Calculated properties

r2SCAN+rVV10 shifted to the HSE06 gap run on triclinic C14H13CoNO7 (space group P-1, triclinic) finished: absorption threshold for vertical transitions at α = 1 μm⁻¹ = 3.28 eV, computed excess of the optical onset over the energy gap = 0.22 eV, absorption threshold for vertical transitions at α = 10 μm⁻¹ = 4.90 eV, optical absorption coefficient for vertical transitions at a wavelength of 589 nm = 0.00 per μm, ideal solar conversion efficiency of a 0.5 micron thick PV cell without phonon-assisted absorption = 1.7 %
r2SCAN+U run on rhombohedral perovskite lanthanum chromite(11-20), outermost layer 2 O, subsurface O, from the bulk band edges finished: surface ionisation energy = 5.47 eV
DFT (r2SCAN) run on monoclinic barium diselenide (BaSe2) (space group C2/c, monoclinic) finished: Frohlich mass (hole) = 1.8 m_e, electron effective mass in the Fröhlich model = 0.33 m_e
DFT (LDA) run on Rb2AgAsF6 (space group Fm-3m) finished: computed band-gap energy = 2.06 eV
DFT (r2SCAN) run on tetragonal LaRhAg2 (space group I4/mmm, tetragonal) finished: La 5d orbital occupancy per atom = 2.4, La 5d-band center vs. EF (occupied states) = -2.50 eV, La 4f orbital occupancy per atom = 0.3, La 4f-band center vs. EF (occupied states) = -1.82 eV, Rh 4d orbital occupancy per atom = 8.5, Rh 4d-band center vs. EF (occupied states) = -1.88 eV
r2SCAN+U run on tetragonal Cs2CaU2O7 (space group I4/mmm, tetragonal) finished: O 2p orbital occupancy per atom = 4.8, barycentre of the filled part of the O 2p band referenced to the valence band edge Ev = -2.95 eV
r2SCAN+rVV10 run on SnTe2 (space group P63mc) finished: unit-cell edge length a = 4.158 Å, cell length c = 12.79 Å, density = 6.488 g/cm3, average nearest-neighbor distance ⟨dNN⟩ = 2.969 Å, minimum first-shell distance around Sn = 2.965 Å, longest Sn bond length in the first coordination shell = 2.977 Å
DFT (r2SCAN) run on orthorhombic LiSi3N4 (space group Pbcn, orthorhombic) finished: K0 = 161 GPa
DFT (r2SCAN) run on rhombohedral HgZn3S2Te2 (space group R3m, rhombohedral) finished: mean atomic volume = 25.4 Å³ per atom
r2SCAN shifted to the HSE06 gap run on triclinic TlGeBrF6 (space group P1, triclinic) finished: computed excess of the optical onset over the energy gap = 0.23 eV, absorption threshold for vertical transitions at α = 10 μm⁻¹ = 3.32 eV, optical absorption coefficient for vertical transitions at a wavelength of 589 nm = 0.00 per μm, ideal solar conversion efficiency of a 0.5 micron thick PV cell without phonon-assisted absorption = 13.2 %
r2SCAN+rVV10 run on C2/m CoGe(110) covered by I4_1md NbAs(001) finished: minimum atom–atom distance between film and substrate = 2.31 Å
r2SCAN+U shifted to the HSE06 gap run on Fr2MoOF5 (space group I4mm) finished: index of refraction at 589 nm for light polarized perpendicular to the c-axis = 1.58, refractive index along the c axis at 589 nm = 1.72